First-principles data

Compound, Space group, Case, Functional, Remark, Result
(10-1)-oriented Ga4NbO8 surface, #12, "O termination above Ga, O and Ga, from the bulk band edges", r2SCAN meta-GGA, -, surface electron affinity 3.97 eV
MgS, #160, "Mg self-interstitial (Mg_{i}), growth conditions giving the lowest defect formation energy", r²SCAN with HSE06 band edges, further charges may be stable, formation energy with Fermi level at valence band top (charge +2) -4.21 eV; formation energy with Fermi level at valence band top (charge +1) -0.52 eV; formation energy with Fermi level at valence band top (charge 0) 3.56 eV
MgHfF6, #163, -, r2SCAN meta-GGA, doubtful: two programs disagree under PBEsol, mean distance from the Hf site to its 6 nearest neighbours 1.994 Å
La3Sn2O, #62, -, r2SCAN meta-GGA, -, plasma frequency 2.04 eV; rms Fermi velocity 3.69 ×10⁵ m/s; resistivity times mean free path 45.8 ×10⁻¹⁶ Ω m²; lowest plasma frequency 0.60 eV; highest plasma frequency 3.21 eV; resistivity times mean free path along best axis 18.9 ×10⁻¹⁶ Ω m²
Ba5Ga4Te4S7, #44, -, r²SCAN+rVV10, -, mean Bader charge (Ba) 1.48 e; mean Bader charge (Ga) 1.02 e; mean Bader charge (Te) -0.80 e; mean Bader charge (S) -1.18 e
CdHg3ZnSe5, #160, -, DFT (PBEsol), -, lowest optical phonon at the zone centre (negative if imaginary) 18.47 cm⁻¹; mean lattice thermal conductivity at 300 K 1.033 W/(m K); lattice thermal conductivity across the c axis at 300 K 1.237 W/(m K); mean lattice thermal conductivity at 300 K with a single isotope of each element 1.041 W/(m K)
Sc4MgO, #15, -, r2SCAN meta-GGA, -, field gradient Vzz (Mg) 0.96 ×10²¹ V/m²; field gradient's asymmetry (Mg) 0.34; quadrupole coupling size (Mg) 4.62 MHz; highest NQR line (Mg) 1.36 MHz; field gradient Vzz (O) 0.65 ×10²¹ V/m²; field gradient's asymmetry (O) 0.22
a-As37Se63, -, -, r²SCAN+rVV10, a learned potential made the glass; this method failed its lab check; its conductivities tend to be low, Allen-Feldman thermal conductivity (100 K) 0.132 W/(m K); Allen-Feldman thermal conductivity (150 K) 0.141 W/(m K); Allen-Feldman thermal conductivity (200 K) 0.145 W/(m K); Allen-Feldman thermal conductivity (250 K) 0.147 W/(m K); Allen-Feldman thermal conductivity (400 K) 0.150 W/(m K); Allen-Feldman thermal conductivity (500 K) 0.150 W/(m K)